With optB88-vdW, we obtain for MgZn3Te4 (P3m1) a unit cell volume (8 atoms) of 249.5 Å³ and a volume per atom of 31.18 Å³.
With HSE06+D3, we obtain for PbSnI$_{4}$ (P2$_{1}$/m, monoclinic) a volume of the conventional unit cell (12 atoms) of 483.7 Å³.
With r2SCAN, we obtain for Be$_{2}$AlVN$_{4}$ (Pc, monoclinic) a unit-cell volume (16 atoms) of 145.4 Å³.
Calculations on B$_{2}$F$_{4}$ (P2$_{1}$/c, monoclinic) with r2SCAN+rVV10 yield a volume of the conventional unit cell (Z = 2) of 142.6 Å³.
With r2SCAN+rVV10, we obtain for Cs$_{4}$Sn$_{3}$I$_{2}$Br$_{10}$ (C2/m, monoclinic) a unit cell volume of 1454 Å³ and a number of atoms in the cell of 38.
With PBEsol, we obtain for ordered Sn$_{0.5}$Si$_{3}$Ge$_{2.5}$C (R3m, rhombohedral) a unit cell volume (hexagonal axes, 42 atoms) of 789.8 Å³.
Calculations on Zn$_{2}$SO$_{4}$ (P2/c, monoclinic) with LDA yield a cell volume V (14 atoms) of 186.0 Å³ and a volume per atom of 13.29 Å³.
With LDA, we obtain for Cd3ZnTe4 (P-43m) a unit-cell volume of 248.8 Å³ and a number of formula units Z of 1.